Computed values

Within Boltzmann equation in r2SCAN, with Ba's mass set to 20, BaGa<sub>2</sub>SiS<sub>6</sub> in P1 (temperature: 300, grain: 20, mass of: Ba, mass: 20.0) is found to have an orientation-averaged phonon thermal conductivity at 300 K from the Boltzmann transport equation using r²SCAN and a modified mass for one element of 1.79 W/m-K, a largest principal value of the r2SCAN BTE lattice thermal conductivity tensor at 300 K with the mass of one element artificially altered of 1.85 W/m-K, a r2SCAN BTE phonon thermal conductivity κ<sub>ph</sub> in the direction of poorest heat conduction at 300 K, with one element assigned a different mass of 1.68 W/m-K, a r2SCAN-BTE phonon thermal conductivity anisotropy factor (highest/lowest direction) at 300 K after changing the atomic mass of one element of 1.10, a r2SCAN BTE isotope-pure κ<sub>ph</sub> at T = 300 K, averaged over directions, with one element assigned a different mass of 1.81 W/m-K and a mean fractional linewidth ⟨Γ/ω⟩ at T = 300 K from the phonon BTE (r2SCAN, one element assigned a different mass) of 1.82 %.
Within Boltzmann equation in r2SCAN, with Se's mass set to 32.1, olivine Fe<sub>2</sub>SiSe<sub>4</sub> (temperature: 300, grain: 50, mass of: Se, mass: 32.1) (remark: without scattering by spins) is found to have an orientation-averaged phonon thermal conductivity at 300 K from the Boltzmann transport equation using r²SCAN and a modified mass for one element of 2.34 W/m-K, a largest principal value of the r2SCAN BTE lattice thermal conductivity tensor at 300 K with the mass of one element artificially altered of 3.00 W/m-K, a r2SCAN BTE phonon thermal conductivity κ<sub>ph</sub> in the direction of poorest heat conduction at 300 K, with one element assigned a different mass of 1.63 W/m-K, a r2SCAN-BTE phonon thermal conductivity anisotropy factor (highest/lowest direction) at 300 K after changing the atomic mass of one element of 1.84, a r2SCAN BTE isotope-pure κ<sub>ph</sub> at T = 300 K, averaged over directions, with one element assigned a different mass of 2.36 W/m-K and a BTE-calculated LTC along the a axis at 300 K using r2SCAN with one element assigned a different mass of 1.63 W/m-K.